First-principles data

crystal	symmetry	theory	result
ordered SnSe₀.₅S₁.₅	R3̄m	r2SCAN+rVV10	effective mass of electrons in the (001) plane 0.36 m_0; conduction-band effective mass along c 0.59 m_0
Ce5Nb2O12	C2/m	r2SCAN+U	conduction-band effective mass along c 2.7 m_0; conduction-band effective mass along b 3.4 m_0
LiNiAmF6	P-31c	r2SCAN+U	effective mass of electrons in the (001) plane 46 m_0; conduction-band effective mass along c 48 m_0
Rb₂PaPu₂S₆ (rubidium protactinium plutonium sulfide)	C2/m	r2SCAN+rVV10	effective electron mass in the a direction 11 m_0; conduction-band effective mass along b 21 m_0
CrSbS₃ (chromium antimony trisulfide)	P2₁/m	r2SCAN+rVV10	electron effective mass along a direction 13° from [100] 0.62 m_0; conduction-band effective mass along b 0.76 m_0; electron effective mass m_e* at 13° from the (001) normal 0.99 m_0
C₃₈H₃₄N₆O₂	P1̄	r2SCAN+rVV10	electron effective mass m_e* (3° off the b-axis) 0.97 m_0; conduction-band effective mass 3° off the bc-plane normal 34 m_0
RbHg₂MnBr₈ (rubidium mercury manganese bromide)	P1̄	r2SCAN+U+rVV10	electron effective mass m_e* at 7° to [110] 0.80 m_0; electron effective mass m_e* at 15° to [11̄1] 2.5 m_0; electron effective mass m_e* at 19° from the (001) normal 4.7 m_0
NaAgPuCl₅ (sodium silver plutonium chloride)	C2/c	r2SCAN+rVV10	conduction-band effective mass along c 5.5 m_0
ordered W₀.₅Mo₀.₅Se₁.₅S₀.₅	P6̄m2	r2SCAN+rVV10	effective mass of electrons in the (001) plane 0.29 m_0
Ba₃CeInS₆ (barium cerium indium sulfide)	R3̄c	r2SCAN+rVV10	effective mass of electrons in the (001) plane 42 m_0; conduction-band effective mass along c 20 m_0
CuCr₂O₆ (copper chromium oxide)	P1̄	r2SCAN+U	electron effective mass m_e* at 17° to [111̄] 2.3 m_0; electron effective mass m_e* at 28° to [11̄1] 3.8 m_0; electron effective mass m_e* at 8° to [011] 5.8 m_0
C13H13N3O2	P21	r2SCAN+rVV10	electron effective mass m_e* at 8° from the (001) normal 2.0 m_0; conduction-band effective mass along b 2.6 m_0; electron effective mass along a direction 8° from [100] 8.4 m_0
CaCuN (calcium copper nitride)	C2/c	r2SCAN meta-GGA	electron effective mass along a direction 7° from [100] 0.18 m_0; conduction-band effective mass along b 0.43 m_0; electron effective mass m_e* at 7° from the (001) normal 1.8 m_0
pentaerythritol (C₅H₁₂O₄)	-	r2SCAN+rVV10	effective mass of electrons in the (001) plane 0.62 m_0; conduction-band effective mass along c 2.8 m_0
Na2Li2NpO4	C2/m	r2SCAN meta-GGA	conduction-band effective mass along b 2.8 m_0; electron effective mass m_e* at 6° from the (001) normal 7.0 m_0; electron effective mass along a direction 6° from [100] 25 m_0
KTl₃In₂Cl₆ (potassium thallium indium chloride)	C2/m	r2SCAN+rVV10	conduction-band effective mass 3° off the bc-plane normal 0.46 m_0; electron mass transverse to that direction 0.40 m_0
C₁₆H₁₈O₄	P2₁/c	r2SCAN+rVV10	conduction-band effective mass along b 0.79 m_0; conduction-band effective mass along c 3.2 m_0
AlPSe₃S	P1	r2SCAN+rVV10	electron effective mass m_e* at 12° from the (001) normal 0.50 m_0; electron effective mass along a direction 20° from [100] 0.76 m_0; electron effective mass m_e* (20° off the b-axis) 0.81 m_0
Ba₅P₃H	P6₃/mcm	r2SCAN+rVV10	effective mass of electrons in the (001) plane 0.93 m_0; conduction-band effective mass along c 0.30 m_0
Rb3Sr2USe6	C2/m	r2SCAN+rVV10	electron effective mass along a direction 8° from [100] 2.8 m_0; electron effective mass m_e* at 8° from the (001) normal 8.2 m_0; conduction-band effective mass along b 23 m_0
PmPaSe₄ (promethium protactinium selenide)	C2/m	r2SCAN+rVV10	conduction-band effective mass along b 2.6 m_0; conduction-band effective mass along c 4.3 m_0
Na₂LiAgSe₂ (sodium lithium silver selenide)	Ibam	r2SCAN meta-GGA	conduction-band effective mass along c 0.20 m_0; effective electron mass in the a direction 0.22 m_0; conduction-band effective mass along b 0.25 m_0
Tl₂CdSnS₄ (thallium cadmium tin sulfide)	I4̄2m	r2SCAN+rVV10	effective mass of electrons in the (001) plane 0.60 m_0; conduction-band effective mass along c 0.33 m_0
BaBi3Fe3TiO12	R3	r2SCAN+U	effective mass of electrons in the (001) plane 9.0 m_0